First-principles data

KAlVBr6 in P-31c | r²SCAN+U+rVV10 | first-neighbor distance r(Al–Br): 2.51 angstrom | first-neighbor distance r(V–Br): 2.63 angstrom | first-neighbor distance r(K–Br): 3.21 angstrom
Pd₄Ag₃Te in No. 139 | r2SCAN | first-neighbor distance r(Pd–Ag): 2.78 angstrom | first-neighbor distance r(Pd–Te): 2.78 angstrom
ordered PtIn₀.₅Ga₀.₅ in No. 59 | r2SCAN | first-neighbor distance r(Pt–Ga): 2.54 angstrom | first-neighbor distance r(Pt–In): 2.77 angstrom
C₁₃H₁₃NO₂S in No. 2 | r²SCAN+rVV10 | first-neighbor distance r(C–H): 1.08 angstrom | first-neighbor distance r(C–O): 1.22 angstrom | C–C nearest-neighbor distance: 1.34 angstrom | first-neighbor distance r(C–N): 1.37 angstrom | first-neighbor distance r(C–S): 1.74 angstrom
YScN2 in R-3m | r2SCAN | first-neighbor distance r(Sc–N): 2.31 angstrom | first-neighbor distance r(Y–N): 2.40 angstrom
defect chalcopyrite HgAl₂S₄ | r2SCAN | first-neighbor distance r(Al–S): 2.26 angstrom | first-neighbor distance r(Hg–S): 2.56 angstrom
Y2Ir3Sn5 in Cmc21 | r2SCAN | first-neighbor distance r(Ir–Sn): 2.62 angstrom | first-neighbor distance r(Y–Ir): 2.86 angstrom | first-neighbor distance r(Y–Sn): 3.12 angstrom
Cu₂C₃N₃H₅I₂ in No. 2 | r²SCAN+rVV10 | first-neighbor distance r(C–H): 1.08 angstrom | N–N nearest-neighbor distance: 1.32 angstrom | first-neighbor distance r(Cu–N): 2.00 angstrom | first-neighbor distance r(Cu–I): 2.59 angstrom
Ti₄Mo₂C₃S₃ in No. 15 | r2SCAN | first-neighbor distance r(Ti–C): 2.13 angstrom | first-neighbor distance r(Mo–C): 2.14 angstrom | first-neighbor distance r(Ti–S): 2.50 angstrom
LiCeO₂ in No. 14 | r²SCAN+U | first-neighbor distance r(Li–O): 1.91 angstrom | first-neighbor distance r(Ce–O): 2.39 angstrom
Ba2RhAg in Amm2 | r2SCAN | first-neighbor distance r(Rh–Ag): 2.76 angstrom | first-neighbor distance r(Ba–Rh): 3.27 angstrom | first-neighbor distance r(Ba–Ag): 3.28 angstrom
YPd5Au2 in I4/mmm | r2SCAN | first-neighbor distance r(Pd–Au): 2.82 angstrom | Pd–Pd nearest-neighbor distance: 2.88 angstrom | first-neighbor distance r(Y–Pd): 2.88 angstrom
YPd3B in P4mm | r2SCAN | first-neighbor distance r(Pd–B): 2.09 angstrom | first-neighbor distance r(Y–Pd): 2.87 angstrom
CrP₂O₆ in No. 15 | r²SCAN+U | first-neighbor distance r(P–O): 1.48 angstrom | first-neighbor distance r(Cr–O): 2.03 angstrom
beta-LaNiSb₃ | r2SCAN | first-neighbor distance r(Ni–Sb): 2.55 angstrom | Sb–Sb nearest-neighbor distance: 3.05 angstrom | first-neighbor distance r(La–Sb): 3.28 angstrom
Al2CO in Pna21 | r2SCAN | first-neighbor distance r(Al–C): 1.90 angstrom | first-neighbor distance r(Al–O): 1.93 angstrom
Cs₃SbCl₂F₆ in No. 12 | r2SCAN | first-neighbor distance r(Sb–F): 1.90 angstrom | first-neighbor distance r(Cs–F): 3.17 angstrom | first-neighbor distance r(Cs–Cl): 3.29 angstrom
Ta₂Co₂In in No. 127 | r2SCAN | Co–Co nearest-neighbor distance: 2.57 angstrom | first-neighbor distance r(Ta–Co): 2.58 angstrom | first-neighbor distance r(Co–In): 2.77 angstrom
EuMnH₅ in No. 62 | r2SCAN | first-neighbor distance r(Mn–H): 1.60 angstrom | first-neighbor distance r(Eu–H): 2.38 angstrom
ScMgAu in P63/mmc | r2SCAN | first-neighbor distance r(Sc–Au): 2.78 angstrom | Mg–Mg nearest-neighbor distance: 2.92 angstrom
ScTaSbO₆ in No. 102 | r2SCAN | first-neighbor distance r(Ta–O): 1.98 angstrom | first-neighbor distance r(Sb–O): 2.07 angstrom | first-neighbor distance r(Sc–O): 2.09 angstrom
Cs2RbPuBr6 in P21/c | r²SCAN+U | first-neighbor distance r(Pu–Br): 2.87 angstrom | first-neighbor distance r(Rb–Br): 3.34 angstrom | first-neighbor distance r(Cs–Br): 3.65 angstrom
NaLi₂LaBr₆ in No. 146 | r²SCAN+rVV10 | first-neighbor distance r(Li–Br): 2.67 angstrom | first-neighbor distance r(Na–Br): 2.89 angstrom | first-neighbor distance r(La–Br): 2.93 angstrom
ordered Sr₀.₅Ca₀.₅Mg₀.₅Zn₀.₅ in No. 99 | r2SCAN | first-neighbor distance r(Ca–Zn): 3.17 angstrom | first-neighbor distance r(Sr–Zn): 3.39 angstrom | first-neighbor distance r(Ca–Mg): 3.43 angstrom